Compound, Space group, Method, Result
Zn2OSe, I-42d, Boltzmann equation in r2SCAN, off-diagonal share of the lattice thermal conductivity at 300 K from r2SCAN Boltzmann transport 1.43 %; ratio of largest to smallest principal lattice thermal conductivity at 300 K from the phonon Boltzmann equation at the r²SCAN level 1.13; r2SCAN BTE phonon thermal conductivity κph in the direction of poorest heat conduction at 300 K 10.82 W m⁻¹ K⁻¹; mean relative phonon linewidth at 300 K (r2SCAN) 1.0 %; lattice thermal conductivity (κxx + κyy + κzz)/3 at 300 K in r2SCAN 11.3 W m⁻¹ K⁻¹
monoclinic AgCdAlTe3, "Cm, no. 8", Boltzmann equation in r2SCAN+rVV10, "off-diagonal share of the lattice thermal conductivity at 300 K from r2SCAN Boltzmann transport 3.58 %; ratio of largest to smallest principal lattice thermal conductivity at 300 K from the phonon Boltzmann equation at the r²SCAN level 1.32; r2SCAN BTE phonon thermal conductivity κph in the direction of poorest heat conduction at 300 K 1.55 W m⁻¹ K⁻¹; mean relative phonon linewidth at 300 K (BTE, r2SCAN) 3.27 %; average lattice thermal conductivity at 300 K (r2SCAN+rVV10) 1.74 W m⁻¹ K⁻¹"
monoclinic ZnSnSbP, "Cc, no. 9", Boltzmann equation in r2SCAN+rVV10, "off-diagonal share of the lattice thermal conductivity at 300 K from r2SCAN Boltzmann transport 1.00 %; κL,max/κL,min (r2SCAN+vdW, 300 K) 1.04; lattice thermal conductivity along the least conductive direction at 300 K (dispersion-corrected r2SCAN) 13.16 W m⁻¹ K⁻¹; mean relative phonon linewidth at 300 K (dispersion-corrected r2SCAN) 0.5 %; average lattice thermal conductivity at 300 K from the Boltzmann transport equation with r2SCAN 13.40 W m⁻¹ K⁻¹"
monoclinic barium tellurate (BaTeO4), "P21/c, no. 14", Boltzmann equation in r2SCAN, "off-diagonal share of the lattice thermal conductivity at 300 K from r2SCAN Boltzmann transport 8.36 %; ratio of largest to smallest principal lattice thermal conductivity at 300 K from the phonon Boltzmann equation at the r²SCAN level 1.90; r2SCAN phonon thermal conductivity κph in the direction of poorest heat conduction at 300 K 1.41 W m⁻¹ K⁻¹; mean relative phonon linewidth at 300 K (BTE, r2SCAN) 1.78 %; average lattice thermal conductivity at 300 K from the Boltzmann transport equation with r2SCAN 2.12 W m⁻¹ K⁻¹"
pyrochlore Lu2Ru2O7, -, Boltzmann equation in r2SCAN, off-diagonal share of the lattice thermal conductivity at 300 K from r2SCAN Boltzmann transport 15.00 %; mean relative phonon linewidth at 300 K (r2SCAN) 3.9 %
LN-type zinc metatitanate, -, Boltzmann equation in r2SCAN, "off-diagonal share of the lattice thermal conductivity at 300 K from r2SCAN Boltzmann transport 11.08 %; ratio of largest to smallest principal lattice thermal conductivity at 300 K from the phonon Boltzmann equation at the r²SCAN level 1.10; r2SCAN BTE phonon thermal conductivity κph in the direction of poorest heat conduction at 300 K 5.18 W m⁻¹ K⁻¹; mean relative phonon linewidth at 300 K (BTE, r2SCAN) 3.35 %; average lattice thermal conductivity at 300 K from the Boltzmann transport equation with r2SCAN 5.35 W m⁻¹ K⁻¹; r2SCAN orientationally averaged lattice thermal conductivity κ_lat for 20 nm grains at 300 K 2.66 W m⁻¹ K⁻¹"
cubic spinel zinc indate, -, Boltzmann equation in r2SCAN, "off-diagonal share of the lattice thermal conductivity at 300 K from r2SCAN Boltzmann transport 2.38 %; ratio of largest to smallest principal lattice thermal conductivity at 300 K from the phonon Boltzmann equation at the r²SCAN level 1.00; r2SCAN phonon thermal conductivity κph in the direction of poorest heat conduction at 300 K 18.2 W m⁻¹ K⁻¹; mean relative phonon linewidth at 300 K (BTE, r2SCAN) 1.50 %; average lattice thermal conductivity at 300 K from the Boltzmann transport equation with r2SCAN 18.20 W m⁻¹ K⁻¹"
trigonal ZnGeTeO6, "P312, no. 149", Boltzmann equation in r2SCAN, "off-diagonal share of the lattice thermal conductivity at 300 K from r2SCAN Boltzmann transport 3.20 %; ratio of largest to smallest principal lattice thermal conductivity at 300 K from the phonon Boltzmann equation at the r²SCAN level 1.62; r2SCAN BTE phonon thermal conductivity κph in the direction of poorest heat conduction at 300 K 5.52 W m⁻¹ K⁻¹; mean relative phonon linewidth at 300 K (BTE, r2SCAN) 1.61 %; lattice thermal conductivity (κxx + κyy + κzz)/3 at 300 K in r2SCAN 7.8 W m⁻¹ K⁻¹"